First-principles data

Ti₇MnAl₂₄ (P4mm, tetragonal) by PBEsol+DMFT at 600 K with a fixed double counting → relative DMFT spectral weight of the magnetic ions at the poorer gap edge (taken as 0 for no gap or a gap set by a wide band) 0.00 %
Mn₂Ga₂C (P6₃/mmc, hexagonal), j: 0.38, double counting: fixed, bands: r2scan, kelvin: 600 by r2SCAN+DMFT at 600 K with J = 0.38 eV and a fixed double counting → relative DMFT spectral weight of the magnetic ions at the poorer gap edge (taken as 0 for no gap or a gap set by a wide band) 0.00 %
TiWN2 (P4/mmm) by PBEsol+DMFT at 600 K with a fixed double counting → relative DMFT spectral weight of the magnetic ions at the poorer gap edge (taken as 0 for no gap or a gap set by a wide band) 0.00 %
Fe₇Pt (Im3̄m, cubic) by r2SCAN+DMFT at 600 K with a fixed double counting → relative DMFT spectral weight of the magnetic ions at the poorer gap edge (taken as 0 for no gap or a gap set by a wide band) 0.00 %, mean persistent Fe moment (DMFT) 2.06 μB
MgZrFe₂Co₂ (Imm2, orthorhombic), double counting: fixed, bands: r2scan, kelvin: 600 by r2SCAN+DMFT at 600 K with a fixed double counting → relative DMFT spectral weight of the magnetic ions at the poorer gap edge (taken as 0 for no gap or a gap set by a wide band) 0.00 %
Mo₂AlGe₃ (P1, triclinic) by PBEsol+DMFT at 600 K with a fixed double counting → relative DMFT spectral weight of the magnetic ions at the poorer gap edge (taken as 0 for no gap or a gap set by a wide band) 0.00 %
Mn₂SiB₂ (P4/mbm, tetragonal) by PBEsol+DMFT at 600 K with a fixed double counting → relative DMFT spectral weight of the magnetic ions at the poorer gap edge (taken as 0 for no gap or a gap set by a wide band) 0.00 %
Sc₂TiMnRh₂ (P3̄m1, trigonal), double counting: fixed, bands: r2scan, kelvin: 600 by r2SCAN+DMFT at 600 K with a fixed double counting → relative DMFT spectral weight of the magnetic ions at the poorer gap edge (taken as 0 for no gap or a gap set by a wide band) 0.00 %
MgMnB4 (Pbam), double counting: fixed, bands: r2scan, kelvin: 600 by r2SCAN+DMFT at 600 K with a fixed double counting → relative DMFT spectral weight of the magnetic ions at the poorer gap edge (taken as 0 for no gap or a gap set by a wide band) 0.00 %
Ti4Mn6AlGe (I4mm) by PBEsol+DMFT at 600 K with a fixed double counting → relative DMFT spectral weight of the magnetic ions at the poorer gap edge (taken as 0 for no gap or a gap set by a wide band) 0.00 %
K₂VMnH₆ (Fm3̄m, cubic), double counting: fixed, kelvin: 600 by PBEsol+DMFT at 600 K with a fixed double counting → relative DMFT spectral weight of the magnetic ions at the poorer gap edge (taken as 0 for no gap or a gap set by a wide band) 8 %
Li2Co2NiRh3 (P-6m2), double counting: fixed, kelvin: 600 by PBEsol+DMFT at 600 K with a fixed double counting → relative DMFT spectral weight of the magnetic ions at the poorer gap edge (taken as 0 for no gap or a gap set by a wide band) 0.00 %